First-principles data

## Sc8Ni2Ir in C2/m, 193Ir Mössbauer spectrum
DFT-r2SCAN results
δ(Ir) relative to metallic Ir: 2.39 mm/s

## Sc11Ir4Ga9 in Cmmm, no. 65, iridium-193 Mössbauer spectra
DFT-r2SCAN results
δ(Ir) relative to metallic Ir: 1.65 mm/s

## IrAgZn2 in P4/mmm, 193Ir Mössbauer spectrum
DFT-r2SCAN results
δ(Ir) relative to metallic Ir: -0.98 mm/s

## Ti8Ir2Ga in C2/m, 193Ir Mössbauer spectrum
DFT-r2SCAN results
δ(Ir) relative to metallic Ir: 1.82 mm/s

## La8Ir3Au3N in R-3m, no. 166, iridium-193 Mössbauer spectra
DFT-r2SCAN results
δ(Ir) relative to metallic Ir: 3.57 mm/s

## Sc3Ni2Ir in P4/mmm, no. 123, iridium-193 Mössbauer spectra
DFT-r2SCAN results
δ(Ir) relative to metallic Ir: 1.35 mm/s

## Zr2Ir in Pnma, no. 62, iridium-193 Mössbauer spectra
DFT-r2SCAN results
δ(Ir) relative to metallic Ir: 2.44 mm/s

## La6IrPd3 in P2_1/c, no. 14, iridium-193 Mössbauer spectra
DFT-r2SCAN results
δ(Ir) relative to metallic Ir: 3.92 mm/s